First-principles data

Compound  Space group  Functional  Remark  Result
Ni₁₆GaSi₃₁  I4̄3m, #217  LDA  -  magnetic moment 0.00 μB per formula unit
Al₂SnAs₂  Amm2, #38  r2SCAN+rVV10  -  magnetic moment 0.00 μB per formula unit
RhIr₄Cd₂SiB₂  P4/mbm, #127  r2SCAN  -  net moment 0.00 μB/formula unit
TiAl₂NbCo₈  P3m1, #156  PBEsol  doubtful; another spin order may be lower  total magnetic moment 4.60 μB/formula unit
η-carbide-type Ti₄Cu₂O  -  r2SCAN  the magnetic order is undecided  total magnetic moment per formula unit 2.21 μB
fluor-topaz (Al₂SiO₄F₂)  -  r2SCAN  -  total spin moment per formula unit 0.00 μB
Ca6AlCr3Si6O24  C2/c  r2SCAN+U  -  magnetic moment 3.00 μB per formula unit
FeNiB₂  Pmc2₁, #26  r2SCAN  -  magnetic moment 0.00 μB/formula unit
MgTe₂  Pbca, #61  HSEsol  -  total magnetic moment 0.00 μB/formula unit
(NO2)H3F4  P1  rev-vdW-DF2  -  magnetic moment 0.00 μB per formula unit
Na₂ZnGeS₄  Pc, #7  r2SCAN  -  magnetic moment per formula unit 0.00 μB
EuCuSH  P4/nmm, #129  HSE06  another spin order may be lower  total spin moment 7.0 μB per formula unit
Ni₃Ag₂Cu₂  C2/m, #12  PBEsol  another spin order may be lower  net moment 1.14 μB per formula unit
double perovskite Sr₂InReO₆  -  PBEsol  -  total spin moment 2.0 μB/formula unit
CsSrVF₆  Imma, #74  r2SCAN+U  -  magnetic moment 0.00 μB per formula unit
K₂ZrSe₃  C2/c, #15  PBE  -  net magnetic moment 0.00 μB/formula unit
Cu4Mg8Al3GeSe16  Cm  r2SCANh  -  net magnetic moment 0.00 μB/formula unit
Ba₈Pt₃Ag  R3̄m, #166  r2SCAN+rVV10  -  net moment 0.52 μB per formula unit
AgCo4  I4/m  r2SCAN  another spin order may be lower  magnetic moment per formula unit 7.30 μB
TiNb3S6  P6322  r2SCAN  the magnetic order is undecided  magnetic moment 1.0 μB per formula unit
(OF₂)(PF₅)  Pmn2₁, #31  r2SCAN+rVV10  -  net moment 0.00 μB/formula unit
Ra3Sr2Fe3O12  R3  r2SCAN+U  -  net moment 0.00 μB per formula unit
Li₂FeSiO₄  P4/nmm, #129  r2SCAN+U  -  magnetic moment 0.00 μB/formula unit
InAl₃P₄  P6₃mc, #186  HSE06  -  net moment 0.00 μB/formula unit